DFT results

Formula	Space group	Functional	Size of the largest magnetic moment inside any uranium atomic sphere [Bohr magnetons]
uranium vanadium oxide UVO5	Pbcm	DFT-HSE06	0.86